{"formula": "Y2Pd2Pb", "sg": "P4/mbm", "xc": "PBEsol", "volume of the unit cell (10 atoms) [Å³]": 217.6}
{"formula": "YAl3N4", "sg": "Cm", "xc": "LDA", "cell volume [Å³]": 190.2, "number of atoms in the cell": 16}
{"formula": "Y10PN", "sg": "P2/m", "xc": "PBEsol", "cell volume (Z = 1) [Å³]": 331.9}
{"formula": "Mn2Fe2Ge2N", "sg": "C2/m", "xc": "MACE-MPA-0 (machine-learned potential)", "cell volume V (Z = 2) [Å³]": 161.1}
{"formula": "thortveitite-type In2Ge2O7", "sg": "C2/m", "xc": "r2SCAN", "conventional cell volume [Å³]": 286.7, "number of atoms in the cell": 22}
{"formula": "TiNbN2", "sg": "P2/m", "xc": "r2SCAN", "conventional cell volume [Å³]": 123.2, "number of atoms in the cell": 12, "volume per atom [Å³]": 10.27}
{"formula": "ordered Na0.5Li0.5BiO3", "sg": "R32", "xc": "SevenNet-0+D3(BJ) (machine-learned potential)", "conventional cell volume (hexagonal axes) [Å³]": 389.3, "number of atoms in the cell": 30}
{"formula": "La4Ag2CdGa", "sg": "R-3m", "xc": "PBEsol", "conventional cell volume (hexagonal axes, Z = 3) [Å³]": 644.0, "volume per atom [Å³]": 26.83}
{"formula": "La2Al2Pb3Ge", "sg": "P3m1", "xc": "PBEsol", "cell volume [Å³]": 219.9, "number of formula units Z": 1}
{"formula": "AgBiW2O8", "sg": "P-1", "xc": "HSE06", "unit cell volume (12 atoms) [Å³]": 165.1, "volume per atom [Å³]": 13.76}
{"formula": "Ta2Co2AlSb", "sg": "I-42d", "xc": "PBEsol", "unit-cell volume [Å³]": 388.8, "number of formula units Z": 4}
{"formula": "Sc2In2GaN5", "sg": "R3m", "xc": "PBEsol", "unit cell volume (hexagonal axes) [Å³]": 340.9, "number of formula units Z": 3, "volume per atom [Å³]": 11.36}
{"formula": "MgAu2Al", "sg": "Fm-3m", "xc": "r2SCAN", "cell volume [Å³]": 266.2, "number of formula units Z": 4}
{"formula": "Na3TaSe3S", "sg": "Cm", "xc": "HSEsol", "unit-cell volume (16 atoms) [Å³]": 489.3}
{"formula": "Nb3Te2Se4", "sg": "P1", "xc": "rVV10", "cell volume V (Z = 1) [Å³]": 223.2}
{"formula": "RbAlGeO4", "sg": "Pna2_1", "xc": "r2SCAN", "conventional cell volume [Å³]": 453.3, "number of formula units Z": 4}